Calculated properties

r2SCAN+rVV10 gives C26H6F10N2 [P-1, no. 2] an energy above hull (E_hull) of 418 meV per atom, a cohesive energy of the solid of 5.58 eV/atom and a density of 1.80 g/cm3.

DFT-r2SCAN predicts that ScZr2Ru5Si2 [P4/mbm, no. 127] has an ε′(633 nm) of 11 and an absorptive part ε2 of the complex permittivity for 633 nm light of 25.

DFT-PBEsol predicts that InGaAlBAs4 [I-4, no. 82] has an atomic volume of 21.2 A^3/atom.

DFT-HSE06 gives interstitial Al in dehydroxylated pyrophyllite (Al2Si4O11) a (+3/+2) triple donor level above the valence band of 1.59 eV, a (+3/+2) triple donor level below the conduction band of 4.53 eV, a (+2/+1) double donor level above the valence band of 1.68 eV, a (+2/+1) double donor level below the conduction band of 4.44 eV, a (+1/0) donor level above the valence band of 5.10 eV and a donor ionization energy (+1/0) of 1.02 eV.

DFT (LDA) gives Sb substituting for Se in Sn4SeTe3 [P2/c] (1 in 4) (remark: doubtful) a substitutional energy of 0.85 eV.

r2SCAN+rVV10 predicts that La4BiAsTe2 [P2/m, no. 10] has a ħω_p (intraband, unscreened) of 3.35 eV, a minimum Drude plasma frequency over polarization directions of 3.22 eV, an energy of the lowest plasmon mode of 1.25 eV, a width of the transparent region above the plasmon frequency of 0.00 eV, an absorptance averaged over the solar spectrum in the opaque limit of 64 % and a visible light transmittance of a 10 nm film of 53 %.

DFT-HSE06 predicts that the (010) surface of Ca5MnP4 [Cm] (8.1 Å film) (remark: not the ground state) has a magnetic moment of 0.40 μ_B/atom.

r2SCAN with HSE06 band edges gives a Nb/Cd2SeTe(001) Schottky contact (remark: this method failed a lab check: a barrier's change between two contacts on one III–V crystal; this method failed a lab check: a barrier's change between two nitrides or other such compounds on Si or Ge) an Ec − EF at the interface of 0.02 eV and an EF − Ev at the interface of 1.08 eV.

r2SCAN with spin–orbit coupling gives CaC2 [I4/mmm, no. 139] a thermoelectric power of the undoped crystal at 900 K with density-of-states scattering of -941 μV/K.

r2SCAN+U gives Y2AlCrO6 [P21/c, no. 14] an energy above hull (E_hull) of 3 meV per atom and a density of 5.53 g/cm3.

DFT-r2SCAN predicts that a neutral vacancy on the Ba sublattice in BaCoOS [Cmcm, no. 63] (Ba-rich) has a defect formation energy of 5.41 eV.

r2SCAN+rVV10 shifted to the HSE06 gap gives La5AgSe8 [I-4, no. 82] a calculated optical absorption onset relative to Eg of 0.35 eV, a direct-transition absorption onset at α = 10 × 10⁴ cm⁻¹ of 2.70 eV, a coefficient of direct absorption for 589 nm light of 0.00 per μm and an ideal solar cell efficiency for a 0.5 μm thick absorber with direct absorption only of 11.9 %.

r2SCAN+rVV10 gives Sr6Bi2PSe [P21/c] a calculated band-gap energy (incl. SOC) of 0.00 eV.

DFT-r2SCAN predicts that ScRhBi [F-43m, no. 216] has an orbital-resolved DOS at EF for Sc 3d (eV⁻¹ per Sc atom) of 0.95, an orbital-resolved DOS at EF for Rh 4d (eV⁻¹ per Rh atom) of 0.72, an orbital-resolved DOS at EF for Bi 6s (eV⁻¹ per Bi atom) of 0.019 and an orbital-resolved DOS at EF for Bi 6p (eV⁻¹ per Bi atom) of 0.71.

r2SCAN+rVV10 gives amorphous Si75C17O8 (ρ = 2.451 g/cm³) (remark: a learned potential made the glass) a κ_min (Cahill-Pohl, 300 K) of 1.2 W/m-K, a high-temperature limit of the Cahill-Pohl minimum thermal conductivity of 1.5 W/m-K, a longitudinal elastic wave speed of 8.10 km/s and a S-wave velocity of 4.92 km/s.

r2SCAN+rVV10 with HSE06 band edges gives N replacing S in GaS [R-3m, no. 166] (in the growth that favours it most) a formation energy at the VBM for charge state 0 of 2.20 eV and a formation energy at the VBM for charge state -1 of 2.61 eV.

r2SCAN+rVV10 with HSE06 band edges predicts that Fm-3m LiF(100) on Pmc21 InGaN2(100) [wurtzite (11-20)] has a band offset VBM(LiF) − VBM(InGaN2) of -4.06 eV and a band offset CBM(LiF) − CBM(InGaN2) of 6.19 eV.

r2SCAN, of the electrons alone, at long wavelengths predicts that CaMgO2 [R-3m] has a n_max − n_min of 0.002 and an index of refraction (n) of 1.839.

r2SCAN+rVV10 predicts that HgBiSb [I4mm] has a calculated band-gap energy (incl. SOC) of 0.00 eV.

DFT-r2SCAN gives LaGaOS2 [Pbcm, no. 57] a dω_max/dP of 7.5 cm-1/GPa, a Grüneisen parameter of the highest-frequency mode of 0.90, a minimum mode Grüneisen parameter for frequencies at or above 50 cm-1 of 0.37 and an elastic bulk modulus of 85 GPa.

DFT-r2SCAN predicts that Pb3CuGe5O14 [C2/c] has an atomic volume of 13.8 A^3/atom.

DFT-r2SCAN gives a complex of La replacing Zr and Sr replacing Hf in ordered Hf0.5Zr0.5O2 [Pc, no. 7] (an ordered alloy) an E_bind for (La_{Zr}-Sr_{Hf})^{0} from La_{Zr}^{0} + Sr_{Hf}^{0} (energy released on pairing) of 0.35 eV, an E_bind for (La_{Zr}-Sr_{Hf})^{-1} from La_{Zr}^{-1} + Sr_{Hf}^{0} (energy released on pairing) of 0.32 eV and an E_bind for (La_{Zr}-Sr_{Hf})^{-3} from La_{Zr}^{-1} + Sr_{Hf}^{-2} (energy released on pairing) of -0.18 eV.

DFT-r2SCAN predicts that RbLi2PbF5 [P4/mmm, no. 123] has an average electron effective mass of 1.50 m0.

r2SCAN+U gives a (10-1)-oriented Y2MnCrO6 surface [P21/c, no. 14] (terminated by 2 O, with O beneath, from the bulk band edges) an E_vac − E_VBM of 5.07 eV.